HSE06 gives an Al vacancy (V_Al) in melt-quenched amorphous Al42.86N14.29O42.86 (remark: this method missed its lab check in oxides; a learned potential made the glass) a standard deviation over sites of the vertical level above valence band (charge -1 to -2) of 0.44 eV, a standard deviation over sites of the vertical level above valence band (charge -2 to -1) of 0.30 eV, a standard deviation over sites of the vertical level above valence band (charge -2 to -3) of 0.45 eV and a standard deviation over sites of the vertical level above valence band (charge -3 to -2) of 0.28 eV. HSE06 gives Cr on Si's site in amorphous Na2Si2O5 (remark: this method missed its lab check; a learned potential made the glass; HSE06 spreads holes too much in silica; only 2 of 6 sites gave a value) a standard deviation over sites of the vertical level above valence band (charge +2 to +1) of 0.19 eV and a standard deviation over sites of the vertical level above valence band (charge +1 to +2) of 0.01 eV.